Calculated properties

cubic ThO2(111)/cubic CaF2(111) was studied in r2SCAN+rVV10, where its work of separation equals 1.47 J/m², its shortest distance across equals 2.42 Å and its interface dipole equals 0.116 eV.